Within DFT-r2SCAN, La₂PtSb₂ [P6₃/mmc] (remark: doubtful: the average over energy may be far from the value at the Fermi level itself, and can even change the other way) is found to have a density of states within about 0.2 eV of the Fermi energy of 0.139 states/eV per atom.

Electron transport in thortveitite-type erbium disilicate was studied in DFT-HSE06, where its S (600 K, doping 1e+18 cm⁻³) equals -492 μV/K, its S (600 K, doping 1e+19 cm⁻³) equals -296 μV/K and its S (600 K, doping 1e+20 cm⁻³) equals -123 μV/K.

Within DFT-r2SCAN, Na₂CaPaS₄ [P2/m] is found to have an E_hull of 13 meV/atom, a cohesive energy of 4.73 eV/atom, a ρ of 3.92 g/cm³ and a heat of formation with spin-orbit effects included of -1.920 eV/atom.

Within r2SCAN+U, TaVO₄ [P2/c] (600 K) is found to have a median free path of the heat carriers of 25 nm, a median heat-carrier speed of 3.0 km s⁻¹ and a median relaxation time of heat-carrying phonons of 6.2 ps.

Within DFT-r2SCAN, the calcium interstitial in ScAl₃N₄ [Cm] (remark: with the framework broken) is found to have a binding energy of a single interstitial Ca atom of -5.60 eV.

Within r2SCAN+rVV10, cubic InSb (110) on an orthorhombic Bi₂Al₄O₉ (010) substrate is found to have an ideal work of separation (W_sep) of 0.22 J/m², a shortest interatomic distance across the interface of 2.27 Å and an interface dipole of 0.54 eV.

Mg₂Ag₅Au₅ [C2/m] was studied in DFT-r2SCAN, where its calculated SOC-corrected band gap equals 0.00 eV.

Sr8PtP2 [C2/m] was studied in DFT-r2SCAN, where its B0 equals 25 GPa.

Within r2SCAN+U, Tl₂NpTe₂O₈ [P1̄] is found to have a ΔEf of -1.69 eV/atom.

Within r2SCAN+U, the thortveitite-type manganese pyrophosphate (111̄) surface (terminated by half a plane of O over O and Mn) is found to have an O surface-atom displacement along the outward normal, referenced to the slab center of -0.18 Å.

Within r2SCAN+rVV10, Ca₂SnBi₆ [C2/m] is found to have a main component Vzz of the EFG tensor at Ca of -0.48 ×10²¹ V/m², an electric field gradient asymmetry η at the calcium nucleus of 0.61, a modulus of the calcium nuclear quadrupole coupling e²Qq/h of 0.473 MHz, a highest NQR transition frequency for Ca of 0.097 MHz, a main component Vzz of the EFG tensor at Sn of 16.9 ×10²¹ V/m² and an electric field gradient asymmetry η at the tin nucleus of 0.94.

MoTe₂O₇ [Pmn2₁] was studied in DFT-r2SCAN, where its electronic dielectric constant equals 4.48.

Within r2SCAN+U, Mn₂VO₆ [P4₂/mnm] is found to have a stiffness coefficient c11 of 302 GPa, a stiffness coefficient c12 of 205 GPa, a stiffness coefficient c13 of 166 GPa, a stiffness coefficient c33 of 499 GPa, a stiffness coefficient c44 of 150 GPa and a stiffness coefficient c66 of 237 GPa.

Within r2SCAN with HSE06 band edges, Ti₃Pt₅/Si (110) (remark: this method failed its lab check) is found to have a Schottky barrier to the conduction band of 0.62 eV and a Schottky barrier to the valence band of 0.50 eV.

Within r2SCAN with spin–orbit coupling, In₂F₃ [C2/m] is found to have an intrinsic Seebeck coefficient along the direction of highest electrical conductivity at 600 K of 45 μV/K, an intrinsic Seebeck coefficient along the direction of highest electrical conductivity at 900 K of 2 μV/K, a Seebeck coefficient S of the undoped material at 600 K along the axis of second-highest conductivity of -318 μV/K, a Seebeck coefficient S of the undoped material at 900 K along the axis of second-highest conductivity of -201 μV/K, a S (undoped, third-best conducting axis, 600 K) of -781 μV/K and a S (undoped, third-best conducting axis, 900 K) of -547 μV/K.

Within DFT-r2SCAN, Sr3Ag9Ga2 [Immm] is found to have a spectral width of the hyperbolic regime of 0.00 eV and an average interband ε₂ between 800 and 2500 nm of 47.

Within DFT-r2SCAN, Ca₂Ru₇O₁₈ [P1̄] is found to have a magnetic moment per atom of 0.00 μB per atom.

A cobalt-for-ruthenium substitution in YRu₂Ga₂B [P4/mmm] (1 in every 8 substituted) was studied in BLYP (remark: doubtful: it includes the strain energy of another functional's geometry), where its ΔE_sub equals 0.47 eV.

The (100) surface of theta-CuAl2 [I4/mcm] (ending in Al over Al) was studied in DFT-r2SCAN, where its workfunction equals 4.41 eV.

Within DFT-r2SCAN, Ba3Al2P4 [Pnma] is found to have a ρ of 3.97 g/cm³, an E_compound − E_competing phases of -14 meV/atom and a cohesive energy of 4.17 eV/atom. As measured, Ba3Al2P4 (orthorhombic) has a density of 4.042 g/cm³ (200 K, calculated from X-ray cell).

Within PET-MAD, harmonic, on a structure that the potential relaxed and DFT didn't, Rh₂RuTe₆ [C2/m] is found to have a minimum optical mode frequency at Γ from a machine-learning force field (MLFF, imaginary modes negative) of 10 cm-1, a ML-potential frequency of the top Gamma-point phonon excluding the LO shift of 227 cm-1, a lowest vibrational wavenumber among modes that double the unit cell (machine-learned force field, negative when imaginary) of 5 cm-1, a wavenumber of the largest imaginary mode from a machine-learned force field (written as negative, 0 if absent) of 0 cm-1, a highest phonon frequency from a machine-learned interatomic potential of 227 cm-1 and a mean phonon frequency ⟨ω⟩ (MLIP) of 141 cm-1.

Y₃IrGa₃Sn₂ [P6̄2m] was studied in DFT-r2SCAN, where its atomic volume equals 21.8 Å3/atom.

Within rev-vdW-DF2, a lithium-for-magnesium substitution in Mg₂Pt₉Ag [P4/mmm] (1 in every 4 substituted) (remark: doubtful: it includes the strain energy of another functional's geometry) is found to have a ΔE_sub of 0.85 eV.

SrIrAl₄ [Cmcm] was studied in DFT-r2SCAN, where its atomic volume equals 19.8 Å3/atom.